First-principles data

Boltzmann equation in PET-MAD, on a structure that the potential relaxed and DFT didn't predicts that LiIrS$_{2}$ [R$\bar{3}$m] (temperature: 300) has a mode-averaged relative phonon linewidth ⟨Γ/ω⟩ (MLFF + BTE, 300 K) of 10.3 %.